Simulation summary

Compound	Symmetry	Functional	Remark	Volume [Å³ per atom]
Rh2ZnIn	Fm-3m	DFT-r2SCAN	-	14.9
RbSe3Cl	R3m	SevenNet-l3i5 (machine-learned potential)	doubtful: it relaxed to a cell whose proportions differ from the given one's by over 8%	34.4